Calculated properties

Task: estimate the r²SCAN result for Sr2PdSn8 (P4/mmm, No. 123).
Answer: ε2^inter(3 eV) 8.5 and ε2^inter(5 eV) 5.0

Q: What does r²SCAN give for Cu6Zn (R-3, No. 148)?
A: The ε2^inter(0.5 eV) is 38, the ε2^inter(0.75 eV) is 10, the ε2^inter(1 eV) is 4.9, the ε2^inter(1.25 eV) is 2.5, the ε2^inter(1.5 eV) is 1.7 and the ε2^inter(2 eV) is 4.4.

Task: estimate the r²SCAN result for Ta2Nb4W (P-1, No. 2).
Answer: ε2^inter(0.5 eV) 82, ε2^inter(0.75 eV) 23, ε2^inter(1 eV) 12, ε2^inter(1.25 eV) 11, ε2^inter(1.5 eV) 13 and ε2^inter(2 eV) 18

Task: estimate the r²SCAN result for YIr2P (I41/amd).
Answer: ε2^inter(3 eV) 14 and ε2^inter(5 eV) 8.9

Q: What does r²SCAN give for Sc2HfPt3Ge3 (Amm2)?
A: The ε2^inter(0.5 eV) is 42, the ε2^inter(0.75 eV) is 22, the ε2^inter(1 eV) is 17, the ε2^inter(1.25 eV) is 16, the ε2^inter(1.5 eV) is 18 and the ε2^inter(2 eV) is 16.

Task: estimate the r²SCAN result for BaPdSn6 (P4/mmm).
Answer: ε2^inter(3 eV) 16 and ε2^inter(5 eV) 5.5

Q: What does r²SCAN give for SrAu4As2 (P42/mnm, No. 136)?
A: The ε2^inter(0.5 eV) is 30, the ε2^inter(0.75 eV) is 21, the ε2^inter(1 eV) is 20, the ε2^inter(1.25 eV) is 27, the ε2^inter(1.5 eV) is 23 and the ε2^inter(2 eV) is 17.

Q: What does r²SCAN give for Sr2Rh4PtSn3 (P-4m2)?
A: The ε2^inter(3 eV) is 9.6 and the ε2^inter(5 eV) is 4.7.

Q: What does r²SCAN give for Cu2Zn8Al (C2/m)?
A: The ε2^inter(3 eV) is 9.6 and the ε2^inter(5 eV) is 3.4.

Q: What does r²SCAN give for Y3Mg3CuAgAu (P-6, No. 174)?
A: The ε2^inter(0.5 eV) is 99, the ε2^inter(0.75 eV) is 51, the ε2^inter(1 eV) is 28, the ε2^inter(1.25 eV) is 23, the ε2^inter(1.5 eV) is 22 and the ε2^inter(2 eV) is 16.

Task: estimate the r2SCAN+rVV10 result for MgPtSe2 (Immm, No. 71).
Answer: ε2^inter(3 eV) 12 and ε2^inter(5 eV) 6.6

Q: What does r²SCAN give for Y2Rh3CuGe4 (P-4m2)?
A: The ε2^inter(3 eV) is 8.3 and the ε2^inter(5 eV) is 7.5.

Q: What does r²SCAN give for La3Mg2Zn (Cmmm, No. 65)?
A: The ε2^inter(0.5 eV) is 43, the ε2^inter(0.75 eV) is 30, the ε2^inter(1 eV) is 34, the ε2^inter(1.25 eV) is 35, the ε2^inter(1.5 eV) is 30 and the ε2^inter(2 eV) is 20.

Q: What does r²SCAN give for SrYNi2P2 (P63/mmc)?
A: The ε2^inter(0.5 eV) is 23, the ε2^inter(0.75 eV) is 35, the ε2^inter(1 eV) is 22, the ε2^inter(1.25 eV) is 10, the ε2^inter(1.5 eV) is 10 and the ε2^inter(2 eV) is 12.

Q: What does r²SCAN give for SrPd6Si6 (Ibam)?
A: The ε2^inter(0.5 eV) is 34, the ε2^inter(0.75 eV) is 35, the ε2^inter(1 eV) is 40, the ε2^inter(1.25 eV) is 30, the ε2^inter(1.5 eV) is 25 and the ε2^inter(2 eV) is 19.

Task: estimate the r²SCAN result for Ir2Ga (P2/m, No. 10).
Answer: ε2^inter(3 eV) 16 and ε2^inter(5 eV) 9.1

Q: What does r²SCAN give for TaMoB2 (Amm2, No. 38)?
A: The ε2^inter(0.5 eV) is 33, the ε2^inter(0.75 eV) is 35, the ε2^inter(1 eV) is 32, the ε2^inter(1.25 eV) is 26, the ε2^inter(1.5 eV) is 27 and the ε2^inter(2 eV) is 17.

Q: What does r²SCAN give for SrPd5Au7 (Imm2)?
A: The ε2^inter(3 eV) is 11 and the ε2^inter(5 eV) is 5.3.

Task: estimate the r²SCAN result for NiZnGe (P4/nmm, No. 129).
Answer: ε2^inter(0.5 eV) 39, ε2^inter(0.75 eV) 33, ε2^inter(1 eV) 25, ε2^inter(1.25 eV) 15, ε2^inter(1.5 eV) 12 and ε2^inter(2 eV) 13

Task: estimate the r²SCAN result for CoRhAl2 (P4/mmm).
Answer: ε2^inter(0.5 eV) 43, ε2^inter(0.75 eV) 26, ε2^inter(1 eV) 26, ε2^inter(1.25 eV) 23, ε2^inter(1.5 eV) 20 and ε2^inter(2 eV) 16

Task: estimate the r²SCAN result for Mg5Ge3 (I4/mcm, No. 140).
Answer: ε2^inter(0.5 eV) 44, ε2^inter(0.75 eV) 33, ε2^inter(1 eV) 16, ε2^inter(1.25 eV) 12, ε2^inter(1.5 eV) 19 and ε2^inter(2 eV) 31

Task: estimate the r²SCAN result for La5Pd5Au2 (C2/m, No. 12).
Answer: ε2^inter(0.5 eV) 82, ε2^inter(0.75 eV) 45, ε2^inter(1 eV) 25, ε2^inter(1.25 eV) 20, ε2^inter(1.5 eV) 17 and ε2^inter(2 eV) 14

Q: What does r2SCAN+rVV10 give for ordered In3.75Ga0.25Bi (P4/mmm, No. 123)?
A: The ε2^inter(3 eV) is 9.1 and the ε2^inter(5 eV) is 1.6.

Q: What does r²SCAN give for Ba3RhC4 (C2/m)?
A: The ε2^inter(3 eV) is 4.7 and the ε2^inter(5 eV) is 4.5.